Computed values

Within DFT (r2SCAN), RhIn6Ge2 [P-62m] is found to have an unscreened Drude plasma frequency ħω_p of 4.99 eV, a smallest principal Drude plasma energy ħω_p of 4.42 eV, a lowest plasmon energy of 12.69 eV, a negative of the ratio of the real to the imaginary part of the permittivity at 633 nm of 0.54, a percentage of solar radiation absorbed by an opaque slab of 27 % and a daylight transmittance of a 10 nm film of 12 %.

LaCu2Zn2 [I4/mmm] was studied in DFT (r2SCAN), where its unscreened Drude plasma frequency ħω_p equals 5.74 eV, its smallest principal Drude plasma energy ħω_p equals 5.22 eV, its lowest plasmon energy equals 12.03 eV, its negative of the ratio of the real to the imaginary part of the permittivity at 633 nm equals 1.1, its percentage of solar radiation absorbed by an opaque slab equals 27 % and its daylight transmittance of a 10 nm film equals 36 %.

Within DFT (r2SCAN), Fe2Pt [Fd-3m] is found to have an unscreened Drude plasma frequency ħω_p of 5.50 eV, a percentage of solar radiation absorbed by an opaque slab of 41 %, a daylight transmittance of a 10 nm film of 19 % and an avg. Im ε_inter for λ from 800 to 2500 nm of 24.

VMnFeCo [F-43m] was studied in DFT (r2SCAN), where its unscreened Drude plasma frequency ħω_p equals 3.88 eV, its lowest plasmon energy equals 15.31 eV, its percentage of solar radiation absorbed by an opaque slab equals 43 %, its daylight transmittance of a 10 nm film equals 15 % and its avg. Im ε_inter for λ from 800 to 2500 nm equals 25.

Within DFT (r2SCAN), CoPdAs [P4/nmm] is found to have an unscreened Drude plasma frequency ħω_p of 2.74 eV, a smallest principal Drude plasma energy ħω_p of 2.33 eV, a lowest plasmon energy of 17.75 eV, a percentage of solar radiation absorbed by an opaque slab of 47 %, a daylight transmittance of a 10 nm film of 27 % and an energy width ΔE of the hyperbolic window of 0.00 eV.

AgSe [Cmcm] was studied in r2SCAN+rVV10, where its unscreened Drude plasma frequency ħω_p equals 3.00 eV, its smallest principal Drude plasma energy ħω_p equals 1.13 eV, its lowest plasmon energy equals 12.13 eV, its percentage of solar radiation absorbed by an opaque slab equals 64 %, its daylight transmittance of a 10 nm film equals 60 % and its energy width ΔE of the hyperbolic window equals 0.76 eV.

La2RuIr3Si4 [P-4m2] was studied in DFT (r2SCAN), where its unscreened Drude plasma frequency ħω_p equals 3.87 eV, its smallest principal Drude plasma energy ħω_p equals 1.74 eV, its lowest plasmon energy equals 16.38 eV, its percentage of solar radiation absorbed by an opaque slab equals 46 %, its daylight transmittance of a 10 nm film equals 28 % and its energy width ΔE of the hyperbolic window equals 0.15 eV.

Hf6BAs2 [P-62m] was studied in DFT (r2SCAN), where its unscreened Drude plasma frequency ħω_p equals 2.61 eV, its smallest principal Drude plasma energy ħω_p equals 1.42 eV, its lowest plasmon energy equals 19.14 eV, its percentage of solar radiation absorbed by an opaque slab equals 46 %, its daylight transmittance of a 10 nm film equals 19 % and its energy width ΔE of the hyperbolic window equals 0.19 eV.

MnRhO4 [I41md] was studied in r2SCAN+U, where its unscreened Drude plasma frequency ħω_p equals 1.17 eV, its smallest principal Drude plasma energy ħω_p equals 0.92 eV, its lowest plasmon energy equals 9.60 eV, its percentage of solar radiation absorbed by an opaque slab equals 66 %, its daylight transmittance of a 10 nm film equals 47 % and its energy width ΔE of the hyperbolic window equals 0.00 eV.

CaPt2Al4 [Pnma] was studied in DFT (r2SCAN), where its unscreened Drude plasma frequency ħω_p equals 4.26 eV, its smallest principal Drude plasma energy ħω_p equals 2.22 eV, its lowest plasmon energy equals 16.09 eV, its negative of the ratio of the real to the imaginary part of the permittivity at 633 nm equals 1.1, its percentage of solar radiation absorbed by an opaque slab equals 32 % and its daylight transmittance of a 10 nm film equals 40 %.

Within DFT (r2SCAN), Li4NbO4 [I4/m] is found to have an unscreened Drude plasma frequency ħω_p of 3.18 eV, a smallest principal Drude plasma energy ħω_p of 0.08 eV, a lowest plasmon energy of 3.40 eV, an interband transition threshold of 8.40 eV, a transparency window width above the plasmon energy of 5.00 eV and a percentage of solar radiation absorbed by an opaque slab of 61 %.

La6Mg23Ge [Fm-3m] was studied in DFT (r2SCAN), where its unscreened Drude plasma frequency ħω_p equals 2.08 eV, its lowest plasmon energy equals 10.91 eV, its negative of the ratio of the real to the imaginary part of the permittivity at 633 nm equals 0.62, its percentage of solar radiation absorbed by an opaque slab equals 33 %, its daylight transmittance of a 10 nm film equals 24 % and its avg. Im ε_inter for λ from 800 to 2500 nm equals 53.

Pd2AuAl2 [P4/mbm] was studied in DFT (r2SCAN), where its unscreened Drude plasma frequency ħω_p equals 5.33 eV, its smallest principal Drude plasma energy ħω_p equals 4.87 eV, its lowest plasmon energy equals 12.10 eV, its percentage of solar radiation absorbed by an opaque slab equals 41 %, its daylight transmittance of a 10 nm film equals 31 % and its energy width ΔE of the hyperbolic window equals 0.00 eV.

Within DFT (r2SCAN), YPtAl11 [C2/m] is found to have an unscreened Drude plasma frequency ħω_p of 5.93 eV, a smallest principal Drude plasma energy ħω_p of 4.86 eV, a lowest plasmon energy of 15.95 eV, a negative of the ratio of the real to the imaginary part of the permittivity at 633 nm of 0.91, a percentage of solar radiation absorbed by an opaque slab of 21 % and a daylight transmittance of a 10 nm film of 13 %.

Within DFT (r2SCAN), Y2InN [R-3m] is found to have an unscreened Drude plasma frequency ħω_p of 4.14 eV, a smallest principal Drude plasma energy ħω_p of 2.90 eV, a lowest plasmon energy of 7.83 eV, a percentage of solar radiation absorbed by an opaque slab of 51 %, a daylight transmittance of a 10 nm film of 37 % and an energy width ΔE of the hyperbolic window of 0.00 eV.

Within DFT (r2SCAN), La2Ir3PdAs4 [P-4m2] is found to have an unscreened Drude plasma frequency ħω_p of 3.44 eV, a smallest principal Drude plasma energy ħω_p of 2.39 eV, a lowest plasmon energy of 16.74 eV, a percentage of solar radiation absorbed by an opaque slab of 49 %, a daylight transmittance of a 10 nm film of 39 % and an energy width ΔE of the hyperbolic window of 0.00 eV.

CuV4S8 [F-43m] was studied in DFT (r2SCAN), where its unscreened Drude plasma frequency ħω_p equals 1.45 eV, its lowest plasmon energy equals 21.33 eV, its percentage of solar radiation absorbed by an opaque slab equals 62 %, its daylight transmittance of a 10 nm film equals 45 % and its avg. Im ε_inter for λ from 800 to 2500 nm equals 12.

Within DFT (r2SCAN), ordered CoGa0.5Al0.5 [P4/mmm] is found to have an unscreened Drude plasma frequency ħω_p of 4.24 eV, a smallest principal Drude plasma energy ħω_p of 4.04 eV, a lowest plasmon energy of 19.16 eV, a negative of the ratio of the real to the imaginary part of the permittivity at 633 nm of 0.02, a percentage of solar radiation absorbed by an opaque slab of 48 % and a daylight transmittance of a 10 nm film of 28 %.

La2Ir4GaGe3 [P-4m2] was studied in DFT (r2SCAN), where its unscreened Drude plasma frequency ħω_p equals 3.73 eV, its smallest principal Drude plasma energy ħω_p equals 2.51 eV, its lowest plasmon energy equals 15.91 eV, its percentage of solar radiation absorbed by an opaque slab equals 45 %, its daylight transmittance of a 10 nm film equals 27 % and its energy width ΔE of the hyperbolic window equals 0.00 eV.

MgPd2Al [Fm-3m] was studied in DFT (r2SCAN), where its unscreened Drude plasma frequency ħω_p equals 8.24 eV, its lowest plasmon energy equals 15.83 eV, its negative of the ratio of the real to the imaginary part of the permittivity at 633 nm equals 2.5, its percentage of solar radiation absorbed by an opaque slab equals 23 %, its daylight transmittance of a 10 nm film equals 60 % and its avg. Im ε_inter for λ from 800 to 2500 nm equals 1.7.

Within DFT (r2SCAN), Sr2IrZn2 [C2/m] is found to have an unscreened Drude plasma frequency ħω_p of 2.91 eV, a smallest principal Drude plasma energy ħω_p of 2.24 eV, a lowest plasmon energy of 11.04 eV, a negative of the ratio of the real to the imaginary part of the permittivity at 633 nm of 0.07, a percentage of solar radiation absorbed by an opaque slab of 45 % and a daylight transmittance of a 10 nm film of 30 %.

TiRhIrAl [F-43m] was studied in DFT (r2SCAN), where its unscreened Drude plasma frequency ħω_p equals 3.21 eV, its lowest plasmon energy equals 19.61 eV, its percentage of solar radiation absorbed by an opaque slab equals 51 %, its daylight transmittance of a 10 nm film equals 23 % and its avg. Im ε_inter for λ from 800 to 2500 nm equals 21.

Within r2SCAN+rVV10, AuIn2Se [Cmc21] is found to have an unscreened Drude plasma frequency ħω_p of 3.50 eV, a smallest principal Drude plasma energy ħω_p of 1.01 eV, a lowest plasmon energy of 12.75 eV, a percentage of solar radiation absorbed by an opaque slab of 48 %, a daylight transmittance of a 10 nm film of 23 % and an energy width ΔE of the hyperbolic window of 0.76 eV.

YAu4Zn2Al [R-3m] was studied in DFT (r2SCAN), where its unscreened Drude plasma frequency ħω_p equals 6.33 eV, its smallest principal Drude plasma energy ħω_p equals 5.29 eV, its lowest plasmon energy equals 11.90 eV, its negative of the ratio of the real to the imaginary part of the permittivity at 633 nm equals 0.78, its percentage of solar radiation absorbed by an opaque slab equals 26 % and its daylight transmittance of a 10 nm film equals 24 %.

SrRh12B6 [R-3m] was studied in DFT (r2SCAN), where its unscreened Drude plasma frequency ħω_p equals 3.21 eV, its smallest principal Drude plasma energy ħω_p equals 3.01 eV, its lowest plasmon energy equals 20.23 eV, its negative of the ratio of the real to the imaginary part of the permittivity at 633 nm equals 0.23, its percentage of solar radiation absorbed by an opaque slab equals 37 % and its daylight transmittance of a 10 nm film equals 21 %.

Within DFT (r2SCAN), Sr2Pd9Sn4 [P-3m1] is found to have an unscreened Drude plasma frequency ħω_p of 4.99 eV, a smallest principal Drude plasma energy ħω_p of 3.25 eV, a lowest plasmon energy of 11.46 eV, a negative of the ratio of the real to the imaginary part of the permittivity at 633 nm of 0.76, a percentage of solar radiation absorbed by an opaque slab of 35 % and a daylight transmittance of a 10 nm film of 44 %.

Y2Pt6Ge [C2/m] was studied in DFT (r2SCAN), where its unscreened Drude plasma frequency ħω_p equals 3.66 eV, its smallest principal Drude plasma energy ħω_p equals 3.38 eV, its lowest plasmon energy equals 12.75 eV, its negative of the ratio of the real to the imaginary part of the permittivity at 633 nm equals 0.03, its percentage of solar radiation absorbed by an opaque slab equals 42 % and its daylight transmittance of a 10 nm film equals 21 %.

Within DFT (r2SCAN), Pd6Ag5Al [Cmmm] is found to have an unscreened Drude plasma frequency ħω_p of 5.45 eV, a smallest principal Drude plasma energy ħω_p of 5.36 eV, a negative of the ratio of the real to the imaginary part of the permittivity at 633 nm of 0.52, a percentage of solar radiation absorbed by an opaque slab of 36 %, a daylight transmittance of a 10 nm film of 29 % and an energy width ΔE of the hyperbolic window of 0.00 eV.

Ba3Rh7P2 [R-3m] was studied in DFT (r2SCAN), where its unscreened Drude plasma frequency ħω_p equals 3.07 eV, its smallest principal Drude plasma energy ħω_p equals 2.86 eV, its lowest plasmon energy equals 15.31 eV, its percentage of solar radiation absorbed by an opaque slab equals 45 %, its daylight transmittance of a 10 nm film equals 28 % and its energy width ΔE of the hyperbolic window equals 0.00 eV.

Y6SnP2Se3 [C2/m] was studied in DFT (r2SCAN), where its unscreened Drude plasma frequency ħω_p equals 3.70 eV, its smallest principal Drude plasma energy ħω_p equals 3.21 eV, its lowest plasmon energy equals 16.22 eV, its percentage of solar radiation absorbed by an opaque slab equals 62 %, its daylight transmittance of a 10 nm film equals 53 % and its energy width ΔE of the hyperbolic window equals 0.00 eV.

Sc2CoCu [P4/mmm] was studied in DFT (r2SCAN), where its unscreened Drude plasma frequency ħω_p equals 4.20 eV, its smallest principal Drude plasma energy ħω_p equals 2.75 eV, its lowest plasmon energy equals 13.47 eV, its percentage of solar radiation absorbed by an opaque slab equals 45 %, its daylight transmittance of a 10 nm film equals 33 % and its energy width ΔE of the hyperbolic window equals 0.00 eV.

TaSe3 [P21/m] was studied in r2SCAN+rVV10, where its unscreened Drude plasma frequency ħω_p equals 4.92 eV, its smallest principal Drude plasma energy ħω_p equals 1.18 eV, its lowest plasmon energy equals 20.63 eV, its percentage of solar radiation absorbed by an opaque slab equals 57 % and its energy width ΔE of the hyperbolic window equals 0.75 eV.